SnGe2SiO8 [P-1] by DFT (PBE) => unit cell volume 122.4 Å³, number of atoms in the cell 12